Formula  Space group  Method  Reflectance (450 nm) [%]  Reflectance (550 nm) [%]  Reflectance (633 nm) [%]  Reflectance (650 nm) [%]
Zr4RhZn3  P4/mmm  r²SCAN  50  57  58  58
YAuSb  P6_3/mmc  r²SCAN  52  52  51  51
Sr2Ca2Ni3C5  C2/m  r²SCAN  31  34  35  35
ThPdAl  P-62m  r²SCAN  54  61  58  59
Ti2MoMn3  P4/mmm  r²SCAN  61  58  56  56
Ni2VGa  P4/mmm  r²SCAN  52  54  53  53
ZrSi2  Cmmm  r²SCAN  52  52  55  56
BaAuZnGa2  I-4m2  r²SCAN  48  63  57  56
SrNiAl4Si2  P4/mmm  r²SCAN  54  53  50  50
Pt8Ge2B  C2/m  r²SCAN  51  53  58  58
LaCu5Au7  Imm2  r²SCAN  51  59  68  69
VRh2Al3  P4/mmm  r²SCAN  46  52  52  51
V4Mo3Ru  P4/mmm  r²SCAN  57  60  61  61
Ca3ScAl8  P3m1  r²SCAN  58  58  56  56
ZnAuTe2  I-42d  r²SCAN+rVV10  24  12  7  12
La2YNi4Ga2  C2/m  r²SCAN  52  55  56  56
La8CO4N3  R-3m  r²SCAN  14  9  13  16
SrPd2SnP  P4/nmm  r²SCAN  21  62  63  64
Y3RhIr2ZnSn2  Amm2  r²SCAN  50  45  47  48
Fe2Pd3Cu  P4/mmm  r²SCAN  60  60  63  62
Sr2NiPtN  P4/mmm  r²SCAN  50  49  46  46
NiGa2Al6  P-62m  r²SCAN  74  70  75  75
Sc4PtAu3  Pmmm  r²SCAN  23  34  54  57
Ba2SnBiAs  P2_1/m  r²SCAN+rVV10  42  38  38  37